| compound | symmetry | case | functional | remark | result |
|---|---|---|---|---|---|
| B-type Sc2O3 | - | C incorporated on the O sublattice (C_O), 2a site at (0, 0, 0) | r²SCAN with HSE06 band edges | further charges may be stable | number of unpaired electrons in the +4 charge state 0.00; number of unpaired electrons in the +3 charge state 1; number of unpaired electrons in the +2 charge state 2; number of unpaired electrons in the +1 charge state 1; number of unpaired electrons in the -1 charge state 1 |
| monoclinic TaVO5 | P2_1/c, No. 14 | Ti incorporated on the Ta sublattice (Ti_Ta), 4e site (0.44, 0.75, 0.8) | r²SCAN with HSE06 band edges | - | number of unpaired electrons in the +3 charge state 0.00; number of unpaired electrons in the +1 charge state 0.00; number of unpaired electrons in the -1 charge state 0.00 |
| hexagonal AgCuGa2O4 | P-6m2, No. 187 | Ga on the Cu site (Ga_Cu) | r²SCAN with HSE06 band edges | further charges may be stable | number of unpaired electrons in the +2 charge state 0.00; number of unpaired electrons in the +1 charge state 1; number of unpaired electrons in the 0 charge state 0.00 |
| monoclinic LuNbO4 | P2/c, No. 13 | Lu on the Nb site (Lu_Nb) | r²SCAN with HSE06 band edges | - | number of unpaired electrons in the 0 charge state 2; number of unpaired electrons in the -1 charge state 1; number of unpaired electrons in the -2 charge state 0.00 |
| ZnMo2O7 | P21 | Co on Zn's site | r²SCAN with HSE06 band edges | - | number of unpaired electrons in the +3 charge state 4; number of unpaired electrons in the 0 charge state 3; number of unpaired electrons in the -1 charge state 2 |
| xenotime-type ScPO4 | - | Sc vacancy (V_Sc) | r²SCAN with HSE06 band edges | - | number of unpaired electrons in the -2 charge state 1; number of unpaired electrons in the -3 charge state 0.00 |
| cubic perovskite SrTiO3 | - | Mo incorporated on the Sr sublattice (Mo_Sr) | r²SCAN with HSE06 band edges | further charges may be stable; The perfect crystal gains by a distortion that a defect or a carrier set off in another calculation, so it is probably unstable at 0 K, and these numbers are for the undistorted form | number of unpaired electrons in the +4 charge state 0.00; number of unpaired electrons in the +3 charge state 1; number of unpaired electrons in the +2 charge state 2 |
| hexagonal Sr4Nb2O9 | P6_3/m, No. 176 | O vacancy (V_O), Wyckoff site 12i, x = 0.08, y = 0.35, z = 0.6 | r²SCAN with HSE06 band edges | further charges may be stable | number of unpaired electrons in the +2 charge state 0.00; number of unpaired electrons in the +1 charge state 1; number of unpaired electrons in the 0 charge state 0.00 |
| fluorite CeO2 | - | Zn at an interstitial site (Zn_i) | r²SCAN with HSE06 band edges | further charges may be stable | number of unpaired electrons in the +2 charge state 0.00; number of unpaired electrons in the +1 charge state 1 |
| Ba2ScSbO6 | Fm-3m | K on Ba's site | r²SCAN with HSE06 band edges | further charges may be stable | number of unpaired electrons in the 0 charge state 1; number of unpaired electrons in the -1 charge state 0.00 |
| orthorhombic Al2Mo3O12 | - | Mn incorporated on the Mo sublattice (Mn_Mo), crystallographic site 8d, x/a = 0.15, y/b = 0.1, z/c = 0.38 | r²SCAN with HSE06 band edges | - | number of unpaired electrons in the +1 charge state 0.00; number of unpaired electrons in the 0 charge state 1; number of unpaired electrons in the -1 charge state 2 |
| M-type LuTaO4 | C2/c | O vacancy, site 8f at 0.25 0.47 0.22 | r²SCAN with HSE06 band edges | - | number of unpaired electrons in the +2 charge state 0.00; number of unpaired electrons in the +1 charge state 1; number of unpaired electrons in the 0 charge state 0.00; number of unpaired electrons in the -1 charge state 1 |